Computed values

LDA (VWN) gives HfZrAsP in P6<sub>3</sub>mc a density of electronic states g(E) within roughly 0.2 eV on either side of the Fermi level of 0.256 states/eV per atom.
r²SCAN predicts that Sc<sub>2</sub>GaP in Cmcm (+1% biaxial strain in the (001) plane, other dimensions held) has a density of electronic states g(E) within roughly 0.2 eV on either side of the Fermi level of 0.481 states/eV per atom, an energy difference ΔE with respect to the unstrained lattice of 2.352 meV per atom and a half-trace of the in-plane stress tensor (compression negative) of 1.934 GPa.
r²SCAN predicts that the (100) face of Pt<sub>5</sub>Cu<sub>2</sub>Ga in Pbam (10.7 Å film) has a density of electronic states g(E) within roughly 0.2 eV on either side of the Fermi level of 0.683 states/eV per atom.
GGA-PBEsol predicts that Ti<sub>6</sub>InBi in Pm-3 has a density of electronic states g(E) within roughly 0.2 eV on either side of the Fermi level of 1.621 states/eV per atom, a G<sub>H</sub> of 31.79 GPa, a VRH Young's modulus of 87.50 GPa, a C<sub>11</sub> of 208.6 GPa, a C<sub>12</sub> of 72.72 GPa and a C<sub>44</sub> of 18.06 GPa.
HSE03 gives Pt<sub>2</sub>Al<sub>3</sub> in P-3m1 a density of electronic states g(E) within roughly 0.2 eV on either side of the Fermi level of 0.157 states/eV per atom.
r²SCAN predicts that Sc<sub>3</sub>RuIr<sub>2</sub>Al<sub>3</sub> in P-62m (-3.6% uniaxial strain along [0001], other dimensions held) has a density of electronic states g(E) within roughly 0.2 eV on either side of the Fermi level of 0.738 states/eV per atom, an energy difference ΔE with respect to the unstrained lattice of 12.65 meV per atom and a σ<sub>uniaxial</sub> (tensile > 0) of -6.915 GPa.
N12 predicts that CaLuZn<sub>4</sub> in F-43m has a density of electronic states g(E) within roughly 0.2 eV on either side of the Fermi level of 0.426 states/eV per atom.
TASK predicts that Sb2Ga2Se3Te3 in P2/m has a density of electronic states g(E) within roughly 0.2 eV on either side of the Fermi level of 0.313 states/eV per atom.
HISS+SOC gives NiAuSn in I4/mmm (+0.75% uniaxial strain along [100]) a density of electronic states g(E) within roughly 0.2 eV on either side of the Fermi level of 0.402 states/eV per atom.
HISS predicts that TiMo<sub>6</sub>Cr in Cmmm has a density of electronic states g(E) within roughly 0.2 eV on either side of the Fermi level of 0.364 states/eV per atom.
HSE predicts that NiAs-type SnCu in P6<sub>3</sub>/mmc (+2% biaxial strain in the (0001) plane) has a density of electronic states g(E) within roughly 0.2 eV on either side of the Fermi level of 0.270 states/eV per atom, a Fermi velocity averaged over the Fermi surface of 13.36 10⁵ m/s and a half-trace of the in-plane stress tensor (compression negative) of 3.386 GPa.
MS-PBEl predicts that Y<sub>3</sub>Ir<sub>2</sub>Pd in P4/mmm (remark: doubtful) has a density of electronic states g(E) within roughly 0.2 eV on either side of the Fermi level of 0.479 states/eV per atom.
GGA-PBEsol gives TiNbMoZn in P4mm (-2% uniaxial strain along [001]) a density of electronic states g(E) within roughly 0.2 eV on either side of the Fermi level of 0.803 states/eV per atom, a Fermi velocity averaged over the Fermi surface of 2.953 10⁵ m/s, an energy difference ΔE with respect to the unstrained lattice of 3.237 meV per atom and a σ<sub>uniaxial</sub> (tensile > 0) of -3.588 GPa.
WC predicts that Ti<sub>2</sub>NbMg in P4/mmm has a density of electronic states g(E) within roughly 0.2 eV on either side of the Fermi level of 1.277 states/eV per atom and a Fermi velocity averaged over the Fermi surface of 2.600 10⁵ m/s.
r²SCAN predicts that Li<sub>2</sub>PdAl in F-43m has a density of electronic states g(E) within roughly 0.2 eV on either side of the Fermi level of 0.350 states/eV per atom, a Fermi velocity averaged over the Fermi surface of 9.023 10⁵ m/s, a G<sub>H</sub> of 32.98 GPa, a VRH Young's modulus of 85.77 GPa, a C<sub>11</sub> of 93.92 GPa and a C<sub>12</sub> of 60.50 GPa.
DFT-LDA gives SrAg<sub>5</sub> in P6/mmm a density of electronic states g(E) within roughly 0.2 eV on either side of the Fermi level of 0.413 states/eV per atom.
GGA-PBEsol predicts that YHf<sub>2</sub>N<sub>3</sub> in P-3m1 (+2% uniaxial strain along [0001], other dimensions held) has a density of electronic states g(E) within roughly 0.2 eV on either side of the Fermi level of 0.257 states/eV per atom, an energy difference ΔE with respect to the unstrained lattice of 6.555 meV per atom and a σ<sub>uniaxial</sub> (tensile > 0) of 8.415 GPa.
vdW-DF-C09 gives the (100) face of AgCu in P4/nmm (4.3 Å film) a density of electronic states g(E) within roughly 0.2 eV on either side of the Fermi level of 0.257 states/eV per atom.
rev-vdW-DF2 predicts that TaSe<sub>2</sub> in R-3m (+1.6% biaxial strain in the (0001) plane, other dimensions held) has a density of electronic states g(E) within roughly 0.2 eV on either side of the Fermi level of 0.586 states/eV per atom, a Fermi velocity averaged over the Fermi surface of 4.603 10⁵ m/s, an energy difference ΔE with respect to the unstrained lattice of 4.690 meV per atom and a half-trace of the in-plane stress tensor (compression negative) of 2.204 GPa.
mBEEF predicts that CoCu4In in F-43m (+1.6% biaxial strain in the (001) plane) (remark: doubtful: the cells may be in different spin or electronic states, so their differences needn't come from the stated change) has a density of electronic states g(E) within roughly 0.2 eV on either side of the Fermi level of 1.031 states/eV per atom, a spin polarisation near the Fermi level of -64.15 % and a highest spin magnetic moment among all atomic sites of 1.837 μ_B.
r²SCAN gives LiSnP in P6<sub>3</sub>mc (on the lattice of LiZnP) (remark: doubtful) a density of electronic states g(E) within roughly 0.2 eV on either side of the Fermi level of 0.346 states/eV per atom.
r²SCAN predicts that Ba2IrCu in R3m (-1.5% biaxial strain in the (0001) plane) has a density of electronic states g(E) within roughly 0.2 eV on either side of the Fermi level of 0.533 states/eV per atom, an energy difference ΔE with respect to the unstrained lattice of 4.922 meV per atom and a half-trace of the in-plane stress tensor (compression negative) of -1.524 GPa.
DFT-LDA gives MgSn<sub>8</sub> in I4/mmm a density of electronic states g(E) within roughly 0.2 eV on either side of the Fermi level of 0.493 states/eV per atom.
DFT-LDA gives Nb<sub>4</sub>RuAlN<sub>2</sub> in P-6m2 a density of electronic states g(E) within roughly 0.2 eV on either side of the Fermi level of 0.525 states/eV per atom.